DFT results

Compound  Space group  Theory  Calculated energy band gap [eV]
Cr$_{3}$Ga$_{2}$Mo$_{3}$  R32  r²SCAN  0.00